First-principles data

N6V2Y3 (space group No. 139)
functional: r2SCAN
remark: metallic, and in good metals electrons carry most of the heat
bulk over shear modulus: 1.89
longitudinal sound speed: 7.62 km/s
transverse sound speed: 4.24 km/s
mean sound speed: 4.73 km/s
Debye temperature: 611 K
minimum lattice thermal conductivity: 1.7 W/(m K)

CaCo4Ga2La2 (space group No. 12)
functional: r2SCAN
remark: metallic, and in good metals electrons carry most of the heat
bulk over shear modulus: 2.72
longitudinal sound speed: 4.13 km/s
transverse sound speed: 2.05 km/s
mean sound speed: 2.30 km/s
Debye temperature: 253 K
minimum lattice thermal conductivity: 0.62 W/(m K)